Computed values

Compound & Space group & System & Method & Remark & Result & lab value \\
\hline
wurtzite BP & P6$_3$mc & uniaxial strain ∥ [11$\bar{2}$0]: +0.8% & r2SCAN & - & mean transverse strain -0.065 % & - \\
B19 TiPd & - & -1.2% (100) biaxial strain & r2SCAN+rVV10 & - & calculated band gap 0.00 eV & - \\
Ru$_2$Al$_7$ & P$\bar{3}$1m & - & PET-OMat-S (machine-learned potential) & - & volume 15.2 Å³ per atom & - \\
Gd$_2$YMg$_3$Rh$_2$Pd & Amm2 & - & r2SCAN & - & states at the Fermi level per eV per atom of its element (Gd 5d) 1.02; states at the Fermi level per eV per atom of its element (Gd 4f) 0.046; states at the Fermi level per eV per atom of its element (Y 4d) 0.99; states at the Fermi level per eV per atom of its element (Rh 4d) 0.36; states at the Fermi level per eV per atom of its element (Pd 4d) 0.12 & - \\
MgMo$_2$O$_4$ & Fd$\bar{3}$m & start: r²SCAN & spin-polarised G₀W₀@r2SCAN (with PBEsol+U's spin-orbit coupling added) & - & band gap by G0W0 from r2SCAN with spin-orbit coupling 2.29 eV; splitting of the conduction edge between the spins by G0W0 from r2SCAN with spin-orbit coupling 0.00 eV; margin from the conduction edge up to the lowest empty d level by G0W0 from r2SCAN with spin-orbit coupling 0.00 eV & - \\
(1 3 1)-oriented C49 TiGe$_2$ surface & - & - & r2SCAN & - & surface energy 1.11 J/m² & - \\
(1 0 0)-oriented TbPtAl surface & Pnma & terminated by Tb over Al & r2SCAN & - & outer atoms move out from slab middle (Tb) -0.20 Å & - \\
Sr4Hf3O10 & Cmce & - & r2SCAN shifted to the HSE06 gap & - & refractive index at long wavelengths 1.93; electronic permittivity 3.74; refractive index at 589 nm 1.97; birefringence at long wavelengths 0.025; birefringence at 589 nm 0.026; Abbe number 43 & - \\
Mg$_2$NbB$_6$ & P6/mmm & - & r2SCAN & - & quadrupole coupling size (Nb) 40.6 MHz; highest NQR line (Nb) 6.76 MHz; field gradient Vzz (B) 1.03 ×10²¹ V/m²; field gradient's asymmetry (B) 0.16; quadrupole coupling size (B) 1.01 MHz; highest NQR line (B) 0.506 MHz & - \\
vacancy-ordered double perovskite Cs$_2$TeI$_6$ & - & lattice parameters and atomic positions from r2SCAN+rVV10 & G₀W₀@HSE06 & - & calculated band gap 2.33 eV & optical gap 1.59 eV (approximate, UV-visible diffuse reflectance) \\
MnNiCuZn & F$\bar{4}$3m & - & r2SCAN & - & magnetic moment 1.07 μB per atom & - \\
PbSe3 & P21/m & (10-1) surface, ending in Se over Se and Pb & r2SCAN+rVV10 & - & surface energy 0.25 J/m² & - \\
CaRhNi & Imma & - & MS0 & - & formation energy -0.25 eV per atom & - \\
K$_2$CdSn & Cmcm & - & r2SCAN & - & elastic constant (C44) 16.8 GPa; elastic constant (C55) 6.8 GPa; elastic constant (C66) 4.9 GPa & - \\
Mn$_4$Fe$_2$PbAs & P$\bar{4}$m2 & - & r2SCAN & - & magnetic moment 2.01 μB per atom & - \\
VRh$_6$Pd & P4/mmm & - & r2SCAN & - & unscreened plasma energy of free electrons 5.98 eV; least unscreened plasma energy over polarisations 5.22 eV; lowest plasmon 9.16 eV; plasmonic quality −ε1/ε2 at 633 nm 0.71; sunlight absorbed by an opaque piece 21 %; daylight through a 10 nm film 9 % & - \\
TaPt$_2$ & Immm & - & HSE06 & without LO-TO splitting & highest zone-center phonon 175 cm⁻¹ & - \\
ScCoGa$_2$ & Pnma & - & r2SCAN & - & electrons per atom (filled shells, Ga 4p) 2.4; band centre from the Fermi level (filled shells, Ga 4p) -3.42 eV & - \\
La$_5$CuPb$_3$ & P6$_3$/mcm & - & r2SCAN & metallic, and in good metals electrons carry most of the heat & bulk over shear modulus 2.05; longitudinal sound speed 3.19 km/s; transverse sound speed 1.74 km/s; mean sound speed 1.94 km/s; Debye temperature 181 K; minimum lattice thermal conductivity 0.37 W/(m K) & - \\
YFePt6 & P4/mmm & - & r2SCAN + SOC & - & magnetic anisotropy constant -4.58 MJ/m³; magnetic anisotropy energy -3.7 meV per magnetic atom; spin magnetisation 0.47 T & - \\
Al2SnSe4 & Cccm & - & r2SCAN+rVV10 shifted to the HSE06 gap & - & refractive index at long wavelengths 2.85; electronic permittivity 8.10; refractive index at 589 nm 3.21; birefringence at long wavelengths 0.151; birefringence at 589 nm 0.302; onset of direct absorption at 1 per μm 2.67 eV & - \\
Mg$_2$Cu & Fddd & - & r2SCAN & - & rms displacement at 298 K (Mg, a) 0.109 Å; rms displacement at 298 K (Mg, b) 0.103 Å; rms displacement at 298 K (Mg, c) 0.109 Å; rms displacement at 298 K (Cu, a) 0.097 Å; rms displacement at 298 K (Cu, b) 0.098 Å; rms displacement at 298 K (Cu, c) 0.098 Å & - \\
BaYCuSe$_3$ & Cmcm & - & r2SCAN & - & lowest optical phonon at the zone centre (negative if imaginary) 49.84 cm⁻¹ & - \\
GaRhF$_6$ & C2/m & - & r2SCAN+rVV10 & - & hole density of states mass 10 m_e; effective density of valence states at 300 K 8e+20 per cm³; distance to the next valence band 0.14 eV & - \\